Simulation summary

Q: What does DFT (r2SCAN) give for monoclinic LaNb2O6 (space group C2/m)?
A: The field gradient Vzz (La) is 23.9 ×10²¹ V/m², the field gradient's asymmetry (La) is 0.06, the quadrupole coupling size (La) is 119 MHz, the highest NQR line (La) is 25.5 MHz, the field gradient Vzz (Nb) is -4.66 ×10²¹ V/m² and the field gradient's asymmetry (Nb) is 0.81.

Q: What does DFT (r2SCAN) give for orthorhombic ScIrGe (space group Pnma)?
A: The field gradient Vzz (Sc) is -2.12 ×10²¹ V/m², the field gradient's asymmetry (Sc) is 0.04, the quadrupole coupling size (Sc) is 11.3 MHz, the highest NQR line (Sc) is 2.41 MHz, the field gradient Vzz (Ge) is 6.27 ×10²¹ V/m² and the field gradient's asymmetry (Ge) is 0.24.

Task: estimate the DFT (r2SCAN) result for Na3U2VSe6 (space group C2/m).
Answer: field gradient Vzz (V) -0.98 ×10²¹ V/m², field gradient's asymmetry (V) 0.85, quadrupole coupling size (V) 1.24 MHz and highest NQR line (V) 0.245 MHz

Task: estimate the r2SCAN+rVV10 result for rhombohedral NaBa3NbS6 (space group R-3c).
Answer: field gradient Vzz (Na) -0.79 ×10²¹ V/m², field gradient's asymmetry (Na) 0.00, quadrupole coupling size (Na) 1.99 MHz, highest NQR line (Na) 0.994 MHz, field gradient Vzz (Ba) -7.06 ×10²¹ V/m² and field gradient's asymmetry (Ba) 0.56

Task: estimate the DFT (r2SCAN) result for tetragonal LaMgAg2Al (space group I-4m2).
Answer: field gradient Vzz (La) 5.76 ×10²¹ V/m², field gradient's asymmetry (La) 0.00, quadrupole coupling size (La) 28.7 MHz, highest NQR line (La) 6.15 MHz, field gradient Vzz (Mg) -0.43 ×10²¹ V/m² and field gradient's asymmetry (Mg) 0.00

Task: estimate the r2SCAN+rVV10 result for trigonal SnGeAsP (space group P3m1).
Answer: field gradient Vzz (As) -3.08 ×10²¹ V/m², field gradient's asymmetry (As) 0.00, quadrupole coupling size (As) 23.1 MHz, highest NQR line (As) 11.6 MHz, field gradient Vzz (P) 3.12 ×10²¹ V/m² and field gradient's asymmetry (P) 0.00

Q: What does DFT (r2SCAN) give for CuZn2AlS4 (space group I-42m)?
A: The field gradient Vzz (S) is -2.85 ×10²¹ V/m², the field gradient's asymmetry (S) is 0.68, the quadrupole coupling size (S) is 4.78 MHz and the highest NQR line (S) is 2.56 MHz.

Task: estimate the r2SCAN+rVV10 result for LiTlGa2Cl8 (space group R-3).
Answer: field gradient Vzz (Li) -0.011 ×10²¹ V/m², field gradient's asymmetry (Li) 0.00, quadrupole coupling size (Li) 0.011 MHz, highest NQR line (Li) 0.006 MHz, field gradient Vzz (Tl) 0.25 ×10²¹ V/m² and field gradient's asymmetry (Tl) 0.00

Task: estimate the r2SCAN+U result for Rb2BaNpO5 (space group Immm).
Answer: field gradient Vzz (Rb) -8.78 ×10²¹ V/m², field gradient's asymmetry (Rb) 0.02, quadrupole coupling size (Rb) 28.4 MHz, highest NQR line (Rb) 14.2 MHz, field gradient Vzz (Ba) 16.0 ×10²¹ V/m² and field gradient's asymmetry (Ba) 0.32

Task: estimate the DFT (r2SCAN) result for monoclinic TlRu2O8 (space group C2/m).
Answer: field gradient Vzz (Tl) 6.51 ×10²¹ V/m², field gradient's asymmetry (Tl) 0.38, field gradient Vzz (Ru) -2.77 ×10²¹ V/m², field gradient's asymmetry (Ru) 0.66, quadrupole coupling size (Ru) 30.8 MHz and highest NQR line (Ru) 8.62 MHz

Task: estimate the DFT (r2SCAN) result for monoclinic Sr2ZnSi (space group P2_1/m).
Answer: field gradient Vzz (Zn) 12.5 ×10²¹ V/m², field gradient's asymmetry (Zn) 0.05, quadrupole coupling size (Zn) 36.8 MHz, highest NQR line (Zn) 11.0 MHz, field gradient Vzz (Si) -0.74 ×10²¹ V/m² and field gradient's asymmetry (Si) 0.13

Task: estimate the r2SCAN+rVV10 result for orthorhombic Tl3NbSe2S2 (space group Fmm2).
Answer: field gradient Vzz (S) -2.80 ×10²¹ V/m², field gradient's asymmetry (S) 0.33, quadrupole coupling size (S) 4.70 MHz and highest NQR line (S) 2.39 MHz

Task: estimate the DFT (r2SCAN) result for LaNiRh2Ga4 (space group R-3m).
Answer: field gradient Vzz (La) 5.31 ×10²¹ V/m², field gradient's asymmetry (La) 0.00, quadrupole coupling size (La) 26.5 MHz, highest NQR line (La) 5.67 MHz, field gradient Vzz (Ni) 0.50 ×10²¹ V/m² and field gradient's asymmetry (Ni) 0.00

Task: estimate the DFT (r2SCAN) result for MnPt5Si (space group P4/mmm).
Answer: field gradient Vzz (Mn) 0.09 ×10²¹ V/m², field gradient's asymmetry (Mn) 0.00, quadrupole coupling size (Mn) 0.738 MHz, highest NQR line (Mn) 0.221 MHz and field gradient's asymmetry (Si) 0.00

Task: estimate the r2SCAN+rVV10 result for KYMgCl6 (space group P-31c).
Answer: field gradient Vzz (Mg) -0.089 ×10²¹ V/m², field gradient's asymmetry (Mg) 0.00, quadrupole coupling size (Mg) 0.426 MHz, highest NQR line (Mg) 0.128 MHz, field gradient Vzz (Cl) -4.32 ×10²¹ V/m² and field gradient's asymmetry (Cl) 0.41

Task: estimate the DFT (r2SCAN) result for monoclinic MgNb2Ir3Sb3 (space group Cc).
Answer: field gradient Vzz (Mg) -0.33 ×10²¹ V/m², field gradient's asymmetry (Mg) 0.54, quadrupole coupling size (Mg) 1.61 MHz and highest NQR line (Mg) 0.458 MHz

Task: estimate the DFT (r2SCAN) result for monoclinic La2PtGe6 (space group C2/m).
Answer: field gradient Vzz (La) -7.11 ×10²¹ V/m², field gradient's asymmetry (La) 0.49, quadrupole coupling size (La) 35.4 MHz and highest NQR line (La) 7.40 MHz

Task: estimate the DFT (r2SCAN) result for Ti3C2P (space group P63/mmc).
Answer: field gradient Vzz (C) 0.34 ×10²¹ V/m², field gradient's asymmetry (C) 0.00, field gradient Vzz (P) -3.41 ×10²¹ V/m² and field gradient's asymmetry (P) 0.00

Q: What does DFT (r2SCAN) give for monoclinic V3WMo3 (space group P2_1/m)?
A: The field gradient Vzz (W) is -1.43 ×10²¹ V/m² and the field gradient's asymmetry (W) is 0.97.

Q: What does DFT (r2SCAN) give for monoclinic MgTe3O8 (space group C2/c)?
A: The field gradient Vzz (Mg) is -0.74 ×10²¹ V/m², the field gradient's asymmetry (Mg) is 0.95, the quadrupole coupling size (Mg) is 3.56 MHz and the highest NQR line (Mg) is 0.948 MHz.

Q: What does r2SCAN+rVV10 give for orthorhombic Ba(OH)2·3H2O (space group Pnma)?
A: The field gradient Vzz (Ba) is -3.73 ×10²¹ V/m², the field gradient's asymmetry (Ba) is 0.89, the quadrupole coupling size (Ba) is 21.3 MHz and the highest NQR line (Ba) is 11.9 MHz.

Task: estimate the r2SCAN+U result for Suzuki-type Li6CoCl8.
Answer: field gradient Vzz (Li) 0.00 ×10²¹ V/m², field gradient Vzz (Co) 8.73 ×10²¹ V/m², field gradient's asymmetry (Co) 0.00, quadrupole coupling size (Co) 88.7 MHz and highest NQR line (Co) 19.0 MHz

Q: What does DFT (r2SCAN) give for rhombohedral Rb3PO3S (space group R3c)?
A: The field gradient Vzz (Rb) is -5.50 ×10²¹ V/m², the field gradient's asymmetry (Rb) is 0.94, the quadrupole coupling size (Rb) is 17.7 MHz, the highest NQR line (Rb) is 10.1 MHz, the field gradient Vzz (P) is 3.79 ×10²¹ V/m² and the field gradient's asymmetry (P) is 0.00.

Task: estimate the DFT (r2SCAN) result for monoclinic Ag2UO2(PO4)2 (space group C2/m).
Answer: field gradient Vzz (Ag) -5.97 ×10²¹ V/m², field gradient's asymmetry (Ag) 0.51, field gradient Vzz (P) -2.20 ×10²¹ V/m² and field gradient's asymmetry (P) 0.41